Simulation summary

Task: estimate the r²SCAN result for Zr2TiNi3PdAs4 (Pm).
Answer: resistivity times mean free path along worst axis 131 ×10⁻¹⁶ Ω m²

Q: What does r²SCAN give for Hf₃₆ScSi₁₇C₁₈ (P6̄m2)?
A: The volume is 15.6 Å³/atom.

Q: What does r²SCAN give for In₅CuPtBa (Imm2)?
A: The colour CIELAB (L*) is 85, the colour CIELAB (a*) is 0.00, the colour CIELAB (b*) is 4 and the colour CIELAB (C*) is 4.

Q: What does r²SCAN give for Pt₂Sc₂Ca (I4/mmm)?
A: The bulk modulus is 90 GPa.